At the TASK level, TiAl2 [I41/amd, no. 141] shows an electronic DOS in a window of about ±0.4 eV centered on the Fermi energy of 0.380 states/eV per atom.
At the r2SCAN+rVV10 level, KNaNpSe3 [P21/m] shows a calculated minimum vertical gap between the valence and conduction bands of 0.91 eV and a bandgap calculated with spin–orbit coupling (SOC) of 0.85 eV.
According to r2SCAN+SOC, RbPbP [P3m1, no. 156] has a valence-band spin-splitting energy of 53 meV, a conduction band spin-splitting energy of 160 meV and a coefficient α of the linear-in-k spin splitting in the conduction band of 2.0 eV Å.
According to r2SCAN+rVV10, Cu2InGaTe4 [I-4] has a D_calc of 6.02 g cm⁻³, a formation energy ΔEcp relative to the most competing phases of 4 meV atom⁻¹ and an atomisation energy per atom of 3.30 eV atom⁻¹.
At the r2SCAN+rVV10 level, non-crystalline In-Zn-Sn-Ga-O (cation ratio In:Zn:Sn:Ga = 57:22:13:8) (remark: a learned potential made the glass; this method failed its lab check; its conductivities tend to be low) shows a vibrational thermal conductivity at 100 K in the Allen–Feldman model of 0.446 W/(m K), a vibrational thermal conductivity at 150 K in the Allen–Feldman model of 0.582 W/(m K), a vibrational thermal conductivity at 200 K in the Allen–Feldman model of 0.676 W/(m K), a vibrational thermal conductivity at 250 K in the Allen–Feldman model of 0.739 W/(m K), a vibrational thermal conductivity at 400 K in the Allen–Feldman model of 0.835 W/(m K) and a vibrational thermal conductivity at 500 K in the Allen–Feldman model of 0.863 W/(m K).
At the DFT (r2SCAN) level, alpha-magnesium hydride [P42/mnm, no. 136] shows a nearest-neighbour bond length d(Mg–H) of 1.93 Å.
According to r2SCAN shifted to the HSE06 gap, Ca3WO5Cl2 [Pnma] has an optical absorption edge at 1 μm⁻¹ (direct transitions only) of 5.34 eV, a calculated blueshift of the absorption onset from the bandgap of 0.29 eV, an optical absorption edge at 10 μm⁻¹ (direct transitions only) of 5.59 eV, a direct-transition absorption coefficient α(589 nm) of 0.00 per μm and a photovoltaic efficiency limit of a 0.5 μm film from direct optical transitions of 0.0 %.
According to DFT (r2SCAN), Ca2AgGa3 [Fmmm, no. 69] has an ε2 at 3 eV excluding the intraband (Drude) term of 9.2 and an ε2 at 5 eV excluding the intraband (Drude) term of 5.2.
At the DFT (r2SCAN) level, hole self-trapping in Ca3MgO4 [Cmmm, no. 65] shows a polaron stabilization energy of 0.32 eV, an energy level above the valence band maximum of 1.28 eV and a structural distortion energy ΔE_dist of 0.96 eV.
At the DFT (r2SCAN) level, CuP4N7 [Pmn21, no. 31] shows a me* along c of 1.0 m₀, a me*[100] of 1.1 m₀ and an electron effective mass along b of 5.8 m₀.
According to DFT (r2SCAN), Zr2AsP [P63/mmc] has an average net Bader charge per Zr atom of 1.68 e, an average net Bader charge per As atom of -1.49 e and an average net Bader charge per P atom of -1.88 e.
According to DFT (r2SCAN), Ba3MgPtO6(01-12) [R-3c, no. 167] (O termination above BaMg and, on the other side, O termination above Ba) has a mean surface energy γ of 1.14 J/m2, a height of occupied surface states above the valence-band maximum (VBM) of 0.19 eV, an empty surface state depth below EC of 1.94 eV and a mean direction-averaged surface stress (tensile positive) of 0.0 N/m.
At the DFT (r2SCAN) level, FePt5Cu2 [I4/mmm, no. 139] shows a shear modulus μ of 84.0 GPa, a Young's modulus of 225 GPa, a Poisson's coefficient ν of 0.34, a D_calc of 17.1 g cm⁻³, a bulk modulus (K) of 230 GPa and an elastic anisotropy index Aᵁ of 0.69.
At the HSE06+SOC level, hole transport in HfS3 (hafnium trisulfide) [Cmcm, no. 63] shows a peak thermoelectric power factor per relaxation time at 300 K for a thermopower magnitude of 100 μV/K or more of 4.9 ×10¹⁰ W/(m K² s).
According to DFT (r2SCAN), AuInAs2 [C2/m, no. 12] (remark: metallic, and in good metals electrons carry most of the heat) has a B/G of 2.02, a compressional wave velocity of 3.37 km s⁻¹, a transverse speed of sound of 1.84 km s⁻¹, a Debye velocity of 2.05 km s⁻¹, a TD of 217 K and a minimum phonon thermal conductivity of 0.49 W/(m K).
According to DFT (r2SCAN), Sc2Pt [P-62m, no. 189] has a 400–700 nm absorption cross section per volume of a sphere in water in the small-particle limit of 16 μm²/μm³ and a 700–1350 nm absorption cross section per volume of a sphere in water in the small-particle limit of 7.3 μm²/μm³.
At the r2SCAN+rVV10 level, C18H10Br2N2O4 [P21/c, no. 14] shows an average net Bader charge per C atom of 0.30 e, an average net Bader charge per H atom of 0.21 e, an average net Bader charge per O atom of -1.19 e, an average net Bader charge per N atom of -1.29 e and an average net Bader charge per Br atom of -0.04 e.
At the DFT-LDA level, Be2TeSe [Cmmm, no. 65] shows an orientationally averaged effective hole mass (harmonic average) of 0.447 m₀, an isotropic shear modulus μ (Hill approximation) of 30.78 GPa, an E_VRH of 79.88 GPa, a largest normal-mode wavenumber at the simulation cell's Brillouin-zone center of 555.5 cm⁻¹, a Poisson's ratio (Hill) of 0.298 and an aggregate compressional wave velocity VP of 4.774 km s⁻¹.
At the DFT (r2SCAN) level, LaAu2Al2 [P4/nmm] shows a N_5d(EF) of La in states/(eV·La atom) of 1.07, a N_4f(EF) of La in states/(eV·La atom) of 0.095, a N_5d(EF) of Au in states/(eV·Au atom) of 0.11 and a N_3p(EF) of Al in states/(eV·Al atom) of 0.48.
According to PET-MAD-S 1.6 (machine-learned potential), a substitutional zirconium impurity at the calcium site (Zr_Ca) in CaRuNiSi2 [I-4m2, no. 119] (1 out of 5) has a substitutional energy of -0.12 eV.
According to DFT (r2SCAN), Pd4Sb [P-1] has a nearest-neighbour bond length d(Pd–Sb) of 2.61 Å.
According to r2SCAN+rVV10, Cs2CmCl8 [C2/m] has a Cl–Cl nearest-neighbor distance of 2.08 Å, a dNN(Cm–Cl) of 2.64 Å and a nearest-neighbour bond length d(Cs–Cl) of 3.35 Å.
According to HSE06+D3, Zr3S2Se4 [R3] (-1% uniaxial strain along [0001]) has a lowest Γ-point phonon frequency excluding acoustic modes (imaginary reported as negative) of 65.73 cm⁻¹.
According to DFT (PBEsol), MgGa2SeSTe2 [P1, no. 1] has a static relative permittivity of 10.9.